Computed values

L12 FePt3 (space group Pm-3m) was studied in GAM, where its cell volume V equals 60.78 Å³, its number of formula units Z equals 1 and its volume per atom equals 15.19 Å³.
Within r2SCAN, O₉Se₃Zn (space group No. 9) is found to have a volume of the conventional unit cell (Z = 4) of 793.5 Å³.
Within PBEsol, Cd₂ClSb (space group No. 160) is found to have a unit cell volume (hexagonal axes, 12 atoms) of 387.9 Å³.
Pd₃Te₂ (space group No. 63) was studied in r2SCAN, where its volume of the conventional unit cell (20 atoms) equals 396.6 Å³.
Ca₂CuF₈La (space group No. 139) was studied in r2SCAN, where its volume of the unit cell (24 atoms) equals 335.0 Å³.
WC (space group Cmcm) was studied in PET-OMat-S (machine-learned potential), where its unit cell volume equals 93.26 Å³ and its number of formula units Z equals 4.
HfInTiZn (space group No. 99) was studied in LDA, where its conventional cell volume (Z = 1) equals 69.07 Å³ and its volume per atom equals 17.27 Å³.
ordered Hf₀.₂₅Ti₀.₇₅O₂ (space group No. 89) was studied in r2SCAN, where its volume of the conventional unit cell equals 118.8 Å³ and its number of atoms in the cell equals 12.
Nb₂TaW (space group No. 123) was studied in r2SCAN, where its cell volume equals 69.64 Å³, its number of formula units Z equals 1 and its volume per atom equals 17.41 Å³.
Within SevenNet-l3i5 (machine-learned potential), ordered Hf₀.₂₅Zr₀.₇₅N (space group No. 221) is found to have a cell volume V (8 atoms) of 96.93 Å³.
La2WO6 (space group Pbca) was studied in r2SCAN, where its volume of the unit cell equals 1044 Å³ and its number of formula units Z equals 8.
Al₂C₃Zr₅ (space group No. 166) was studied in SevenNet-l3i5 (machine-learned potential), where its unit cell volume (hexagonal axes) equals 500.4 Å³, its number of formula units Z equals 3 and its volume per atom equals 16.68 Å³.